Computed values

eitelite C2MgNa2O6
functional: r2SCAN
energy above hull: 0.0 meV/atom
cohesive energy: 5.32 eV/atom
density: 2.77 g/cm³
lab value: density = 2.729 g/cm³ (288 K)

LiNSr (P42/mmc)
functional: r2SCAN
energy above hull: 0.0 meV/atom
cohesive energy: 3.33 eV/atom
density: 3.34 g/cm³

CaZnSnAs2 (Cmc21)
functional: r2SCAN
energy above hull: 84 meV/atom
cohesive energy: 3.13 eV/atom
density: 5.03 g/cm³
formation energy with spin-orbit coupling: -0.622 eV/atom

Br6SSr4 (P42/nmc)
functional: r2SCAN+rVV10
energy above hull: 45 meV/atom
cohesive energy: 4.19 eV/atom
density: 3.86 g/cm³

Rb2TaBr6 (Fm-3m)
functional: r2SCAN+rVV10
energy above hull: 0.0 meV/atom
cohesive energy: 3.61 eV/atom
density: 4.80 g/cm³

GaMnSe3Tl (P21/m)
functional: r2SCAN+rVV10
energy above hull: 86 meV/atom
cohesive energy: 3.50 eV/atom
density: 6.03 g/cm³
formation energy with spin-orbit coupling: -0.651 eV/atom

Cl6CrRb2Sn (C2/m)
functional: r2SCAN+U+rVV10
energy above hull: 47 meV/atom
density: 3.24 g/cm³
formation energy with spin-orbit coupling: -1.648 eV/atom

Mg6FeO8 (Fm-3m)
functional: r2SCAN+U
energy above hull: 19 meV/atom
density: 3.76 g/cm³

BiMoO8PRb2 (Ibca)
functional: r2SCAN
energy above hull: 0.0 meV/atom
cohesive energy: 4.94 eV/atom
density: 4.63 g/cm³
formation energy with spin-orbit coupling: -2.166 eV/atom

Cl4RbTm (C2/c)
functional: r2SCAN+rVV10
remark: 4f levels left out
energy above hull: 42 meV/atom
density: 3.56 g/cm³

C15H18F2O4 (P21)
functional: r2SCAN+rVV10
energy above hull: 209 meV/atom
cohesive energy: 4.75 eV/atom
density: 1.50 g/cm³

Sb2TeSe2 (Pnma)
functional: r2SCAN+rVV10
energy above hull: 92 meV/atom
cohesive energy: 2.85 eV/atom
density: 5.58 g/cm³
formation energy with spin-orbit coupling: -0.144 eV/atom